Computed values

## W3Ni2Ir2 [#65]
DFT-r2SCAN results
energy above the convex hull: 68 meV atom⁻¹
atomisation energy per atom: 6.92 eV/atom
electronic density of states at the Fermi level N(E_F): 0.55 per eV per atom
bare Sommerfeld coefficient: 9.03 mJ/(mol K²)
crystal density: 18.23 g/cm³
ΔE_f with SOC: -0.131 eV/atom

## Sc4ZnGa [C2/m]
DFT-r2SCAN results
energy above the convex hull: 58 meV atom⁻¹
atomisation energy per atom: 3.76 eV/atom
electronic density of states at the Fermi level N(E_F): 0.51 per eV per atom
bare Sommerfeld coefficient: 7.20 mJ/(mol K²)
crystal density: 4.19 g/cm³

## Hf2(CN2)N2 [#164], temperature: 300
PET-OMAD, anharmonic (SCPH), at 300 K, on a structure that the potential relaxed and DFT didn't results
volume at room temperature from SCPH with a machine-learned potential: 12.21 Å³/atom
lattice vibrational entropy at room temperature (SCPH, ML force field): 129.5 J/(mol K)

## Ag2SnAsSe4 [P1]
DFT-r2SCAN results
energy above the convex hull: 54 meV atom⁻¹
atomisation energy per atom: 2.94 eV/atom
electronic density of states at the Fermi level N(E_F): 0.46 per eV per atom
bare Sommerfeld coefficient: 8.72 mJ/(mol K²)
crystal density: 6.43 g/cm³
ΔE_f with SOC: -0.192 eV/atom

## Sc2MgPd3 [#164]
DFT-r2SCAN results
energy above the convex hull: 0.0 meV atom⁻¹
atomisation energy per atom: 4.54 eV/atom
electronic density of states at the Fermi level N(E_F): 0.52 per eV per atom
bare Sommerfeld coefficient: 7.38 mJ/(mol K²)
crystal density: 6.97 g/cm³

## Sc4SbS2 [#63]
DFT-r2SCAN results
energy above the convex hull: 16 meV atom⁻¹
atomisation energy per atom: 5.09 eV/atom
electronic density of states at the Fermi level N(E_F): 0.37 per eV per atom
bare Sommerfeld coefficient: 6.16 mJ/(mol K²)
crystal density: 4.25 g/cm³
ΔE_f with SOC: -1.583 eV/atom

## YSc6Zr3 [#11]
DFT-r2SCAN results
energy above the convex hull: 113 meV atom⁻¹
atomisation energy per atom: 4.43 eV/atom
electronic density of states at the Fermi level N(E_F): 1.22 per eV per atom
bare Sommerfeld coefficient: 28.7 mJ/(mol K²)
crystal density: 4.15 g/cm³

## TiVO4 [Pmc21]
PBEsol+DMFT results
coefficient of the T-linear term in the electronic heat capacity: 43.350 mJ/(mol K²)